Within r2SCAN+rVV10, LaOBr on HfNBr is found to have an E$_b$ of 11.7 meV/Å², an interfacial distance of 3.52 Å and an interface dipole (ID) of -0.000674 eV.

Mn$_2$MgPbCl$_8$ (P2/m) was studied in HSE06, where its calculated direct band gap equals 4.77 eV and its calculated band gap including spin-orbit coupling equals 4.17 eV.